{"compound": "HfTi2N3", "space_group": "C2/m", "system": "+0.5% biaxial strain in the (010) plane", "method": "LDA", "electronic DOS in a window of about ±0.4 eV centered on the Fermi energy [states/eV per atom]": 0.376, "total energy per atom referenced to zero strain [meV per atom]": 1.126, "average in-plane normal stress (+ tensile, − compressive) [GPa]": 3.479}